DFT results

## Bi$_{2}$AgLa [P4/nmm]
r2SCAN+rVV10 results
intraband plasma frequency: 4.46 eV
root mean square (RMS) electron velocity on the Fermi surface: 7.52 ×10⁵ m/s
resistivity–mean free path product (ρλ): 23.7 ×10⁻¹⁶ Ω m²
minimum unscreened plasma frequency: 1.63 eV
maximum plasma frequency: 5.33 eV
ρλ along the most favorable axis: 17.4 ×10⁻¹⁶ Ω m²

## Zr2Rh5In [Pbam]
r²SCAN results
intraband plasma frequency: 3.18 eV
root mean square (RMS) electron velocity on the Fermi surface: 3.30 ×10⁵ m/s
resistivity–mean free path product (ρλ): 17.8 ×10⁻¹⁶ Ω m²
minimum unscreened plasma frequency: 2.80 eV
maximum plasma frequency: 3.60 eV
ρλ along the most favorable axis: 14.1 ×10⁻¹⁶ Ω m²

## Ir$_{2}$RuZr [P4/mmm]
r²SCAN results
intraband plasma frequency: 6.76 eV
root mean square (RMS) electron velocity on the Fermi surface: 5.21 ×10⁵ m/s
resistivity–mean free path product (ρλ): 6.22 ×10⁻¹⁶ Ω m²
minimum unscreened plasma frequency: 6.73 eV
maximum plasma frequency: 6.78 eV
ρλ along the most favorable axis: 6.17 ×10⁻¹⁶ Ω m²

## Mo$_{2}$V$_{5}$Ta [I4/mmm]
r²SCAN results
intraband plasma frequency: 6.76 eV
root mean square (RMS) electron velocity on the Fermi surface: 5.09 ×10⁵ m/s
resistivity–mean free path product (ρλ): 6.03 ×10⁻¹⁶ Ω m²
minimum unscreened plasma frequency: 6.74 eV
maximum plasma frequency: 6.80 eV
ρλ along the most favorable axis: 5.88 ×10⁻¹⁶ Ω m²

## CdNi$_{2}$Pr$_{2}$ [P4/mbm]
r²SCAN results
intraband plasma frequency: 3.40 eV
root mean square (RMS) electron velocity on the Fermi surface: 3.97 ×10⁵ m/s
resistivity–mean free path product (ρλ): 18.1 ×10⁻¹⁶ Ω m²
minimum unscreened plasma frequency: 3.22 eV
maximum plasma frequency: 3.73 eV
ρλ along the most favorable axis: 14.1 ×10⁻¹⁶ Ω m²

## AlCu [Pmmn]
r²SCAN results
intraband plasma frequency: 5.54 eV
root mean square (RMS) electron velocity on the Fermi surface: 9.24 ×10⁵ m/s
resistivity–mean free path product (ρλ): 16.0 ×10⁻¹⁶ Ω m²
minimum unscreened plasma frequency: 4.98 eV
maximum plasma frequency: 6.02 eV
ρλ along the most favorable axis: 13.8 ×10⁻¹⁶ Ω m²

## Cu2Au6Ga [P42/mnm]
r²SCAN results
intraband plasma frequency: 6.48 eV
root mean square (RMS) electron velocity on the Fermi surface: 9.51 ×10⁵ m/s
resistivity–mean free path product (ρλ): 11.6 ×10⁻¹⁶ Ω m²
minimum unscreened plasma frequency: 6.06 eV
maximum plasma frequency: 7.25 eV
ρλ along the most favorable axis: 9.53 ×10⁻¹⁶ Ω m²

## Cu$_{3}$CaP$_{2}$ [C2/m]
r²SCAN results
intraband plasma frequency: 2.70 eV
root mean square (RMS) electron velocity on the Fermi surface: 5.02 ×10⁵ m/s
resistivity–mean free path product (ρλ): 36.7 ×10⁻¹⁶ Ω m²
minimum unscreened plasma frequency: 1.79 eV
maximum plasma frequency: 3.13 eV
ρλ along the most favorable axis: 28.4 ×10⁻¹⁶ Ω m²

## Sn$_{3}$In$_{3}$U$_{2}$ [Pmmm]
r²SCAN results
intraband plasma frequency: 4.90 eV
root mean square (RMS) electron velocity on the Fermi surface: 6.44 ×10⁵ m/s
resistivity–mean free path product (ρλ): 14.5 ×10⁻¹⁶ Ω m²
minimum unscreened plasma frequency: 4.69 eV
maximum plasma frequency: 5.00 eV
ρλ along the most favorable axis: 13.7 ×10⁻¹⁶ Ω m²

## In$_{3}$Ag$_{2}$La [C2/m]
r²SCAN results
intraband plasma frequency: 3.56 eV
root mean square (RMS) electron velocity on the Fermi surface: 5.39 ×10⁵ m/s
resistivity–mean free path product (ρλ): 21.9 ×10⁻¹⁶ Ω m²
minimum unscreened plasma frequency: 2.57 eV
maximum plasma frequency: 4.53 eV
ρλ along the most favorable axis: 14.2 ×10⁻¹⁶ Ω m²

## BaScSn [P4/nmm]
r²SCAN results
intraband plasma frequency: 0.89 eV
root mean square (RMS) electron velocity on the Fermi surface: 2.49 ×10⁵ m/s
resistivity–mean free path product (ρλ): 171 ×10⁻¹⁶ Ω m²
minimum unscreened plasma frequency: 0.34 eV
maximum plasma frequency: 1.06 eV
ρλ along the most favorable axis: 120 ×10⁻¹⁶ Ω m²

## Ni$_{9}$FeHf$_{2}$ [P4/mmm]
r²SCAN results
intraband plasma frequency: 2.49 eV
root mean square (RMS) electron velocity on the Fermi surface: 3.09 ×10⁵ m/s
resistivity–mean free path product (ρλ): 34.9 ×10⁻¹⁶ Ω m²
minimum unscreened plasma frequency: 2.24 eV
maximum plasma frequency: 2.61 eV
ρλ along the most favorable axis: 29.7 ×10⁻¹⁶ Ω m²

## Sn$_{2}$Ga$_{2}$Au$_{7}$Ag [I4/mmm]
r²SCAN results
intraband plasma frequency: 5.16 eV
root mean square (RMS) electron velocity on the Fermi surface: 8.44 ×10⁵ m/s
resistivity–mean free path product (ρλ): 17.6 ×10⁻¹⁶ Ω m²
minimum unscreened plasma frequency: 3.44 eV
maximum plasma frequency: 5.84 eV
ρλ along the most favorable axis: 14.0 ×10⁻¹⁶ Ω m²

## TiPd9Sb2 [P4/mmm]
r²SCAN results
intraband plasma frequency: 3.08 eV
root mean square (RMS) electron velocity on the Fermi surface: 3.04 ×10⁵ m/s
resistivity–mean free path product (ρλ): 17.1 ×10⁻¹⁶ Ω m²
minimum unscreened plasma frequency: 2.37 eV
maximum plasma frequency: 3.38 eV
ρλ along the most favorable axis: 14.3 ×10⁻¹⁶ Ω m²

## Zn$_{2}$Au$_{4}$ScLa [R-3m]
r²SCAN results
intraband plasma frequency: 4.78 eV
root mean square (RMS) electron velocity on the Fermi surface: 5.46 ×10⁵ m/s
resistivity–mean free path product (ρλ): 13.1 ×10⁻¹⁶ Ω m²
minimum unscreened plasma frequency: 3.20 eV
maximum plasma frequency: 5.40 eV
ρλ along the most favorable axis: 10.6 ×10⁻¹⁶ Ω m²

## AgCu$_{7}$ [C2/m]
r²SCAN results
intraband plasma frequency: 8.46 eV
root mean square (RMS) electron velocity on the Fermi surface: 10.9 ×10⁵ m/s
resistivity–mean free path product (ρλ): 7.67 ×10⁻¹⁶ Ω m²
minimum unscreened plasma frequency: 8.04 eV
maximum plasma frequency: 8.75 eV
ρλ along the most favorable axis: 7.24 ×10⁻¹⁶ Ω m²

## V$_{8}$Ta$_{3}$Hf [P3m1]
r²SCAN results
intraband plasma frequency: 2.42 eV
root mean square (RMS) electron velocity on the Fermi surface: 1.69 ×10⁵ m/s
resistivity–mean free path product (ρλ): 15.4 ×10⁻¹⁶ Ω m²
minimum unscreened plasma frequency: 2.33 eV
maximum plasma frequency: 2.47 eV
ρλ along the most favorable axis: 14.5 ×10⁻¹⁶ Ω m²

## Zr$_{3}$Y [Pmmn]
r²SCAN results
intraband plasma frequency: 3.03 eV
root mean square (RMS) electron velocity on the Fermi surface: 3.62 ×10⁵ m/s
resistivity–mean free path product (ρλ): 21.0 ×10⁻¹⁶ Ω m²
minimum unscreened plasma frequency: 2.51 eV
maximum plasma frequency: 3.27 eV
ρλ along the most favorable axis: 18.4 ×10⁻¹⁶ Ω m²

## CuRh$_{2}$Si [Fm-3m]
r²SCAN results
intraband plasma frequency: 5.56 eV
root mean square (RMS) electron velocity on the Fermi surface: 6.60 ×10⁵ m/s
resistivity–mean free path product (ρλ): 11.6 ×10⁻¹⁶ Ω m²

## Ca2Au3GaAl4 [P-4m2]
r²SCAN results
intraband plasma frequency: 5.66 eV
root mean square (RMS) electron velocity on the Fermi surface: 7.84 ×10⁵ m/s
resistivity–mean free path product (ρλ): 12.4 ×10⁻¹⁶ Ω m²
minimum unscreened plasma frequency: 4.16 eV
maximum plasma frequency: 6.28 eV
ρλ along the most favorable axis: 10.1 ×10⁻¹⁶ Ω m²

## In$_{6}$Au$_{3}$Sr$_{2}$ [P-62m]
r²SCAN results
intraband plasma frequency: 3.79 eV
root mean square (RMS) electron velocity on the Fermi surface: 6.64 ×10⁵ m/s
resistivity–mean free path product (ρλ): 24.5 ×10⁻¹⁶ Ω m²
minimum unscreened plasma frequency: 3.16 eV
maximum plasma frequency: 4.82 eV
ρλ along the most favorable axis: 14.0 ×10⁻¹⁶ Ω m²

## Bi$_{2}$AuAgSr$_{2}$ [P-6m2]
r2SCAN+rVV10 results
intraband plasma frequency: 0.93 eV
root mean square (RMS) electron velocity on the Fermi surface: 4.91 ×10⁵ m/s
resistivity–mean free path product (ρλ): 314 ×10⁻¹⁶ Ω m²
minimum unscreened plasma frequency: 0.44 eV
maximum plasma frequency: 1.09 eV
ρλ along the most favorable axis: 238 ×10⁻¹⁶ Ω m²

## SnRuY$_{2}$ [P4/mmm]
r²SCAN results
intraband plasma frequency: 4.08 eV
root mean square (RMS) electron velocity on the Fermi surface: 6.23 ×10⁵ m/s
resistivity–mean free path product (ρλ): 20.5 ×10⁻¹⁶ Ω m²
minimum unscreened plasma frequency: 3.88 eV
maximum plasma frequency: 4.17 eV
ρλ along the most favorable axis: 20.1 ×10⁻¹⁶ Ω m²

## La2NbIr3Ge4 [P-4m2]
r²SCAN results
intraband plasma frequency: 3.37 eV
root mean square (RMS) electron velocity on the Fermi surface: 3.52 ×10⁵ m/s
resistivity–mean free path product (ρλ): 17.4 ×10⁻¹⁶ Ω m²
minimum unscreened plasma frequency: 2.22 eV
maximum plasma frequency: 3.82 eV
ρλ along the most favorable axis: 14.5 ×10⁻¹⁶ Ω m²

## GaZn$_{3}$Ir$_{2}$Sr$_{2}$ [Cm]
r²SCAN results
intraband plasma frequency: 3.67 eV
root mean square (RMS) electron velocity on the Fermi surface: 4.61 ×10⁵ m/s
resistivity–mean free path product (ρλ): 19.0 ×10⁻¹⁶ Ω m²
minimum unscreened plasma frequency: 2.36 eV
maximum plasma frequency: 4.31 eV
ρλ along the most favorable axis: 14.9 ×10⁻¹⁶ Ω m²

## Sc3Ru4Ga [P4/mmm]
r²SCAN results
intraband plasma frequency: 5.97 eV
root mean square (RMS) electron velocity on the Fermi surface: 4.72 ×10⁵ m/s
resistivity–mean free path product (ρλ): 7.99 ×10⁻¹⁶ Ω m²
minimum unscreened plasma frequency: 5.45 eV
maximum plasma frequency: 6.21 eV
ρλ along the most favorable axis: 7.36 ×10⁻¹⁶ Ω m²

## Ga$_{2}$AuPtY [P4/nmm]
r²SCAN results
intraband plasma frequency: 5.16 eV
root mean square (RMS) electron velocity on the Fermi surface: 6.61 ×10⁵ m/s
resistivity–mean free path product (ρλ): 12.8 ×10⁻¹⁶ Ω m²
minimum unscreened plasma frequency: 3.27 eV
maximum plasma frequency: 5.88 eV
ρλ along the most favorable axis: 9.89 ×10⁻¹⁶ Ω m²

## Sc$_{3}$Lu$_{2}$S$_{6}$ [C2/m]
r²SCAN results
intraband plasma frequency: 4.26 eV
root mean square (RMS) electron velocity on the Fermi surface: 5.77 ×10⁵ m/s
resistivity–mean free path product (ρλ): 16.4 ×10⁻¹⁶ Ω m²
minimum unscreened plasma frequency: 3.92 eV
maximum plasma frequency: 4.53 eV
ρλ along the most favorable axis: 14.4 ×10⁻¹⁶ Ω m²

## NbZr$_{5}$N$_{6}$ [C2/m]
r²SCAN results
intraband plasma frequency: 6.24 eV
root mean square (RMS) electron velocity on the Fermi surface: 7.34 ×10⁵ m/s
resistivity–mean free path product (ρλ): 9.99 ×10⁻¹⁶ Ω m²
minimum unscreened plasma frequency: 6.03 eV
maximum plasma frequency: 6.60 eV
ρλ along the most favorable axis: 9.15 ×10⁻¹⁶ Ω m²

## FeTaHf [I4mm]
r²SCAN results
intraband plasma frequency: 4.79 eV
root mean square (RMS) electron velocity on the Fermi surface: 4.36 ×10⁵ m/s
resistivity–mean free path product (ρλ): 10.1 ×10⁻¹⁶ Ω m²
minimum unscreened plasma frequency: 4.30 eV
maximum plasma frequency: 5.02 eV
ρλ along the most favorable axis: 9.20 ×10⁻¹⁶ Ω m²

## PtRh$_{4}$ [Immm]
r²SCAN results
intraband plasma frequency: 8.61 eV
root mean square (RMS) electron velocity on the Fermi surface: 5.43 ×10⁵ m/s
resistivity–mean free path product (ρλ): 3.84 ×10⁻¹⁶ Ω m²
minimum unscreened plasma frequency: 8.22 eV
maximum plasma frequency: 8.96 eV
ρλ along the most favorable axis: 3.50 ×10⁻¹⁶ Ω m²

## AlCoY$_{3}$ [C2/m]
r²SCAN results
intraband plasma frequency: 1.86 eV
root mean square (RMS) electron velocity on the Fermi surface: 2.25 ×10⁵ m/s
resistivity–mean free path product (ρλ): 34.5 ×10⁻¹⁶ Ω m²
minimum unscreened plasma frequency: 1.34 eV
maximum plasma frequency: 2.36 eV
ρλ along the most favorable axis: 20.7 ×10⁻¹⁶ Ω m²